[DFT-PBEsol] BaIr (#166), 2 GPa (remark: doubtful): spin polarisation of the electronic states near the Fermi level = 15.38 %
[MGGAC] MnAu6Ag2 (#12), under biaxial strain of -2.4% in the (100) plane (remark: doubtful): spin polarisation of the electronic states near the Fermi level = 2.15 %
[DFT-r2SCAN] Gd2Cu2AlGa5 (#38) (remark: doubtful): spin polarisation of the electronic states near the Fermi level = -8.70 %
[EV93] Gd2Pd6In (#164), +1.5% [0001] uniaxial strain: spin polarisation of the electronic states near the Fermi level = -1.13 %, largest single-site spin moment (m_max) = 6.792 Bohr magnetons
[BEEF-vdW] Cr2NiSn3 (Cmmm) (remark: doubtful): spin polarisation of the electronic states near the Fermi level = -26.69 %
[rVV10] VSnS4 (Pmn21), sheet, 2 layers: spin polarisation of the electronic states near the Fermi level = 68.05 %, largest single-site spin moment (m_max) = 0.747 Bohr magnetons